Computed values

Compound & Symmetry & System & Theory & Remark & Result \\
\hline
tetragonal La2Cu4Ge3As & P4mm, no. 99 & - & r²SCAN & - & Drude plasma frequency 3.11 eV; RMS Fermi velocity 6.83 ×10⁵ m/s; interconnect figure of merit ρλ 37.6 ×10⁻¹⁶ Ω m²; lowest free-carrier plasma energy 1.91 eV; largest principal value of ωp 3.57 eV; ρ × λ (best axis) 30.0 ×10⁻¹⁶ Ω m² \\
tetragonal ZrCo2Si2 & I4/mmm, no. 139 & - & r²SCAN & - & magnetization M 0.00 μB per atom \\
tetragonal Zn2SiSe4 & I-42m, no. 121 & - & r²SCAN & - & ordinary index of refraction no (E ⊥ c) 2.466; index of refraction for c-polarized light 2.497 \\
monoclinic Li8Ta7MoO24 & Cm, no. 8 & - & r²SCAN & - & density ρ 7.32 g/cc; formation energy with respect to competing phases 124 meV per atom; cohesive energy 6.29 eV atom⁻¹ \\
orthorhombic ErCuS2 & Pnma, no. 62 & - & r²SCAN & - & E_f -1.61 eV atom⁻¹ \\
beta-NaFeO2-type cadmium germanium nitride & - & (010) surface & r²SCAN & - & surface energy per unit area 1.62 J/m2 \\
orthorhombic Ta5Nb4 & Fmmm, no. 69 & - & r²SCAN & - & γ (most stable face and termination) 2.15 J/m2; work function of the most stable termination of the lowest-energy surface 4.59 eV \\
orthorhombic La3Mg2Zn & Cmmm, no. 65 & - & r²SCAN & - & Drude plasma frequency 3.19 eV; RMS Fermi velocity 3.37 ×10⁵ m/s; interconnect figure of merit ρλ 18.1 ×10⁻¹⁶ Ω m²; lowest free-carrier plasma energy 2.95 eV; largest principal value of ωp 3.38 eV; ρ × λ (best axis) 15.9 ×10⁻¹⁶ Ω m² \\
V2RuC & R-3m & - & r²SCAN & - & bulk modulus K 273 GPa \\
hexagonal Pt2Ga & P63/mmc, no. 194 & - & r²SCAN & - & small-sphere absorption in water over the 400–700 nm range 18 μm²/μm³; small-sphere absorption in water over the 700–1350 nm range 4.4 μm²/μm³ \\
AgZr2(PO4)3 & R-3c & - & r²SCAN shifted to the HSE06 gap & - & refractive index for 589 nm light polarised normal to the c axis 1.70; refractive index nc at 589 nm 1.73 \\
W(110) on Al2O3(01−12) (corundum structure) & - & - & r²SCAN+rVV10 & this method failed a lab check: a work of adhesion's change between two substrates & interfacial work of separation 2.10 J/m2; interfacial work of adhesion (bounded above by 2γ of the metal) 2.10 J/m2; Young's contact angle 118 deg \\